{"formula": "BeCdHg2Te4", "sg": "I-4, No. 82", "xc": "GGA-PBEsol", "unit cell volume (16 atoms) [Å³]": 490.9}
{"formula": "Au4SiP", "sg": "R-3m, No. 166", "xc": "r²SCAN", "unit cell volume (hexagonal axes, Z = 3) [Å³]": 328.4}
{"formula": "Sc2Zr2Tl4C3", "sg": "P-3m1", "xc": "r²SCAN", "volume of the conventional unit cell (22 atoms) [Å³]": 422.0}
{"formula": "ScGaZnO4", "sg": "R3m, No. 160", "xc": "GGA-PBEsol", "volume of the conventional unit cell (hexagonal axes) [Å³]": 235.7, "number of atoms in the cell": 21}
{"formula": "In5NSb4", "sg": "I-4, No. 82", "xc": "PBEsol+D3(BJ)", "conventional cell volume [Å³]": 579.6, "number of atoms in the cell": 20}
{"formula": "AlReO4", "sg": "C2/m", "xc": "r²SCAN", "cell volume (24 atoms) [Å³]": 233.0}
{"formula": "SrZnIn3", "sg": "Fmm2, No. 42", "xc": "GGA-PBEsol", "volume of the unit cell (Z = 4) [Å³]": 504.7}
{"formula": "Fe8Co3Ni", "sg": "C2/m, No. 12", "xc": "r²SCAN", "volume of the unit cell (Z = 2) [Å³]": 276.9}
{"formula": "KZn2ReN4", "sg": "I-42m", "xc": "r²SCAN", "volume of the conventional unit cell [Å³]": 217.3, "number of atoms in the cell": 16}
{"formula": "Ga2B2AsSb3", "sg": "Pm, No. 6", "xc": "MACE-MPA-0 (machine-learned potential)", "conventional cell volume (Z = 1) [Å³]": 178.8, "volume per atom [Å³]": 22.35}
{"formula": "CdZn2SSe2", "sg": "I-4m2, No. 119", "xc": "PBE+D4", "cell volume V [Å³]": 282.6, "number of atoms in the cell": 12}
{"formula": "SrAu3", "sg": "Pnma, No. 62", "xc": "r2SCAN+rVV10", "conventional cell volume (16 atoms) [Å³]": 359.8, "volume per atom [Å³]": 22.49}
{"formula": "K2BeGeCl6", "sg": "R3", "xc": "r²SCAN", "unit cell volume (hexagonal axes, Z = 3) [Å³]": 933.6, "volume per atom [Å³]": 31.12}
{"formula": "W2Mn3Si", "sg": "P63/mmc, No. 194", "xc": "r²SCAN", "unit cell volume [Å³]": 152.3, "number of atoms in the cell": 12}
{"formula": "Cr7Ge", "sg": "Pm-3, No. 200", "xc": "HSE06", "volume of the conventional unit cell [Å³]": 91.42, "number of formula units Z": 1}
{"formula": "MgPd3Co2", "sg": "P-3m1", "xc": "GGA-PBEsol", "conventional cell volume (6 atoms) [Å³]": 81.42}